Calculated properties

According to HSE06 hybrid DFT, CsK2ZnH5 in I4/mcm has a calculated Eg of 3.95 eV.

At the r2SCAN meta-GGA level, the (100) surface of Hf3ZnN in Pm-3m shows a surface formation energy of 1.74 J/m2.

At the HSE06+BSE level, TeSO4 in C2/c shows a binding energy E_bind of the lowest momentum-direct exciton of 2.574 eV and a lowest dipole-allowed exciton energy of 1.468 eV.

According to DFT (PBEsol), the (101) surface of VW in Cmmm has a work function φ of 4.18 eV.

At the r2SCAN+rVV10 level, CuCd2AlTe4 in I-42m, #121 shows an elastic shear modulus of 18 GPa and an elastic modulus (E) of 49 GPa.

According to r2SCAN meta-GGA, Rb3TeO4F in P-43m, #215 has a calculated smallest direct gap including spin–orbit coupling (SOC) of 3.71 eV.

According to r2SCAN+rVV10, a BiOBr(001)/Si(100) stack, fit 2 has a smallest cross-interface atomic separation of 2.97 angstrom and a dipole potential step across the interface of -0.227 eV.

At the HSE06 hybrid DFT level, N_S in AgCd2AlS4 in I-42m, #121 shows a (−/0) defect level above the top of the valence band of 0.73 eV and a (−/0) defect level below the bottom of the conduction band of 1.74 eV.

At the r2SCAN meta-GGA level, La3CoIn3Sn2 in P-62m shows an occupation n_5s per In atom of 1.1, an occupied In 5s band center relative to the Fermi level of -5.70 eV, an occupation n_5p per In atom of 2.0, an occupied In 5p band center relative to the Fermi level of -2.73 eV, an occupation n_5s per Sn atom of 1.3 and an occupied Sn 5s band center relative to the Fermi level of -7.45 eV.

According to r2SCAN meta-GGA, NiPt4Zn3 in I4/mmm, #139 has a N_3d(EF) of Ni in states/(eV·Ni atom) of 0.88, a N_5d(EF) of Pt in states/(eV·Pt atom) of 0.24 and a N_3d(EF) of Zn in states/(eV·Zn atom) of 0.007.

According to RPBE, a (110) slab of Pu2C3-type thorium sesquicarbide has an Ead of N using RPBE of -2.11 eV.

According to r2SCAN meta-GGA, CaAg4Ga in F-43m, #216 has a mean Bader charge on calcium atoms of 1.41 e, a mean Bader charge on silver atoms of -0.30 e and a mean Bader charge on gallium atoms of -0.21 e.